Computed values

## CdBe$_{4}$S$_{2}$Se$_{3}$ [I$\bar{4}$m2]
DFT (PBEsol) results
cell volume V: 352.8 Å³
number of atoms in the cell: 20

## 8H-ZnS
BLYP+D3 results
cell volume V (16 atoms): 314.3 Å³
volume per atom: 19.64 Å³

## Mg-Ti-Nb compound MgTi$_{2}$Nb [P4/mmm]
r2SCAN meta-GGA results
cell volume V (Z = 1): 74.36 Å³
volume per atom: 18.59 Å³

## Nb$_{2}$V$_{2}$CN$_{3}$ [Imm2]
MACE-MPA-0 (machine-learned potential) results
cell volume V (Z = 2): 161.8 Å³

## K$_{3}$SiF$_{7}$ [P4/mbm]
r2SCAN meta-GGA results
cell volume V (22 atoms): 319.7 Å³

## Sc-Fe compound ScFe [Pm$\bar{3}$m]
r2SCAN meta-GGA results
cell volume V: 34.04 Å³
number of formula units Z: 1

## ThHf$_{2}$ZrN$_{4}$ (thorium hafnium zirconium nitride) [R$\bar{3}$m]
r2SCAN meta-GGA results
cell volume V (hexagonal axes, Z = 3): 310.3 Å³

## CdHgSSe [I$\bar{4}$m2]
PET-OMat-S (machine-learned potential) results
cell volume V: 909.3 Å³
number of atoms in the cell: 32

## VPtTe$_{4}$ (vanadium platinum telluride) [P2/m]
rev-vdW-DF2 results
cell volume V (Z = 1): 154.9 Å³
volume per atom: 25.81 Å³

## Sr2EuCu2NbO8 [I4/mcm]
r2SCAN+U results
cell volume V: 698.9 Å³
number of atoms in the cell: 56
volume per atom: 12.48 Å³

## TiFeCuSb [F-43m]
r2SCAN meta-GGA results
cell volume V (Z = 4): 233.8 Å³

## Ni-Pd-Au-Al compound NiPd$_{3}$Au$_{3}$Al [C2]
SevenNet-0 (machine-learned potential) results
cell volume V (16 atoms): 251.4 Å³

## Ga5AsSb4 [Imm2]
PBEsol+D3 results
cell volume V: 548.1 Å³
number of atoms in the cell: 20

## Hf2TiPd4P4 [Pm]
r2SCAN meta-GGA results
cell volume V: 176.9 Å³
number of formula units Z: 1
volume per atom: 16.08 Å³

## β-NiMn
PET-OMat-S (machine-learned potential) results
cell volume V (2 atoms): 24.71 Å³

## Rb$_{2}$YHfO$_{3}$N [Cmce]
r2SCAN+rVV10 results
cell volume V: 1028 Å³
number of atoms in the cell: 64

## Cs$_{3}$BiBr$_{6}$ (cesium bismuth bromide) [P2$_{1}$/c]
DFT (PBE) results
cell volume V: 942.2 Å³
number of formula units Z: 2

## MgCd$_{4}$S$_{3}$Se$_{2}$ [R3m]
PET-MAD-S 1.6 (machine-learned potential) results
cell volume V (hexagonal axes): 784.0 Å³
number of formula units Z: 3

## SrW2O6 [P-31m]
PET-OMAD-S (machine-learned potential) results
cell volume V: 125.7 Å³
number of atoms in the cell: 9

## SrLi$_{2}$Y$_{3}$S$_{6}$ (strontium lithium yttrium sulfide) [C2/m]
HSE06 hybrid DFT results
cell volume V: 522.9 Å³
number of atoms in the cell: 24
volume per atom: 21.79 Å³

## Zr$_{2}$P$_{2}$O [C2/m]
DFT (PBEsol) results
cell volume V: 362.1 Å³
number of atoms in the cell: 20

## Hg3C2H2 [I213]
HSE06+D3 results
cell volume V (28 atoms): 1220 Å³

## W$_{4}$Se$_{7}$Te [Pm]
PBE+D3(BJ) results
cell volume V: 245.3 Å³
number of formula units Z: 1
volume per atom: 20.45 Å³

## Ti-Ir compound TiIr [Cmmm]
r2SCAN meta-GGA results
cell volume V: 118.6 Å³
number of formula units Z: 4

## Y$_{4}$PbPTe$_{2}$ [Imma]
BEEF-vdW results
cell volume V: 915.9 Å³
number of atoms in the cell: 32

## ScTi$_{14}$FeC$_{15}$H [I$\bar{4}$m2]
DFT (PBEsol) results
cell volume V: 633.6 Å³
number of formula units Z: 2

## Y5Rh2Zn [I4/mcm]
r2SCAN meta-GGA results
cell volume V (Z = 4): 785.3 Å³
volume per atom: 24.54 Å³

## Mg [Cmcm]
MACE-MPA-0 (machine-learned potential) results
cell volume V: 91.02 Å³
number of atoms in the cell: 4

## PrAg3Sb2 [P-3m1]
SevenNet-0 (machine-learned potential) results
cell volume V: 141.7 Å³
number of formula units Z: 1
volume per atom: 23.61 Å³

## Ta-Fe-In compound TaFe$_{2}$In [Fm$\bar{3}$m]
DFT (PBEsol) results
cell volume V: 221.1 Å³
number of atoms in the cell: 16

## Pb2SnS3 [Imm2]
HSE06 hybrid DFT results
cell volume V: 314.4 Å³
number of atoms in the cell: 12
volume per atom: 26.20 Å³

## Sr$_{2}$ZrTiO$_{6}$ (strontium zirconium titanium oxide) [I4/m]
PET-MAD-S 1.6+D3(BJ) (machine-learned potential) results
cell volume V: 255.1 Å³
number of atoms in the cell: 20